Computed values

Task: estimate the rev-vdW-DF2 result for Mo2S3Se (Pmm2).
Answer: volume of the conventional unit cell (12 atoms) 226.6 Å³

Q: What does r2SCAN give for Cu2Li4SbP (Pmn21)?
A: The conventional cell volume is 305.4 Å³, the number of formula units Z is 2 and the volume per atom is 19.09 Å³.

Q: What does r²SCAN+SOC give for Ta2Li (P21/m)?
A: The unit-cell volume (6 atoms) is 107.6 Å³.

Q: What does r2SCAN give for Sn3Co2Y3 (Cmcm)?
A: The unit cell volume is 718.4 Å³, the number of atoms in the cell is 32 and the volume per atom is 22.45 Å³.

Task: estimate the LDA result for Zr5Sc3N8 (R-3m).
Answer: unit-cell volume (hexagonal axes) 543.4 Å³ and number of atoms in the cell 48

Task: estimate the r2SCAN result for La2Ge2Se (R-3m).
Answer: unit cell volume (hexagonal axes) 391.3 Å³ and number of atoms in the cell 15

Task: estimate the AM05 result for HgCd4O5 (I4/m).
Answer: cell volume V 267.2 Å³ and number of formula units Z 2

Task: estimate the r2SCAN result for Dy2Ca3O6 (C2/m).
Answer: unit-cell volume (22 atoms) 330.2 Å³

Task: estimate the r2SCAN result for ordered AgInTe0.5S1.5 (C2).
Answer: volume of the unit cell 427.2 Å³, number of atoms in the cell 16 and volume per atom 26.70 Å³

Task: estimate the r2SCAN result for tetragonal AGS.
Answer: volume of the unit cell 344.3 Å³ and number of atoms in the cell 16

Q: What does r2SCAN give for Ga4PN2Sb (Pm)?
A: The unit-cell volume is 133.7 Å³ and the number of atoms in the cell is 8.

Task: estimate the r2SCAN result for PuCuPb2O8 (C2/m).
Answer: unit cell volume (24 atoms) 332.9 Å³

Q: What does PBEsol give for TiTaSi4 (C2/m)?
A: The volume of the unit cell (Z = 2) is 170.2 Å³.

Q: What does r2SCAN give for Ag2Te2S (C2/m)?
A: The cell volume V is 546.4 Å³, the number of formula units Z is 4 and the volume per atom is 27.32 Å³.

Task: estimate the PBEsol result for ZnMnP (P4/nmm) (remark: doubtful: it relaxed to a cell whose proportions differ from the given one's by over 8%).
Answer: cell volume V 76.79 Å³ and number of atoms in the cell 6

Task: estimate the r²SCAN+U+rVV10 result for CrTlCs2Cl6 (Fm-3m).
Answer: unit cell volume (40 atoms) 1209 Å³

Q: What does r²SCAN+rVV10 give for Sr4AsSe2I (P2/m)?
A: The conventional cell volume (8 atoms) is 259.8 Å³.

Q: What does PET-OMAD-S (machine-learned potential) give for Pb7Se3Te4 (R-3m)?
A: The volume of the unit cell (hexagonal axes, Z = 3) is 1311 Å³.

Task: estimate the LDA result for Ga2PbO4 (Cc).
Answer: unit cell volume (Z = 4) 408.5 Å³

Task: estimate the PET-OMat-S (machine-learned potential) result for PbSi3 (P-4m2).
Answer: conventional cell volume 99.80 Å³ and number of atoms in the cell 4

Q: What does HSE06 give for L21 InTiCu2?
A: The cell volume is 241.0 Å³ and the number of atoms in the cell is 16.

Q: What does r2SCAN give for GaCoGe (F-43m)?
A: The unit cell volume (12 atoms) is 174.2 Å³.

Task: estimate the r2SCAN result for Cs3TeO3F3 (R3).
Answer: unit cell volume (hexagonal axes) 648.9 Å³ and number of atoms in the cell 30

Q: What does optB86b-vdW give for Pt2Ag2Ta (Cm)?
A: The volume of the conventional unit cell is 162.0 Å³ and the number of formula units Z is 2.